Computed values

r²SCAN+rVV10 predicts that Cs2CuBr4 (space group Pnma) has a magnetic moment of 0.00 μB per formula unit. DFT-r2SCAN gives Al₄ScY (space group F4̄3m) a net moment of 0.00 μB/formula unit.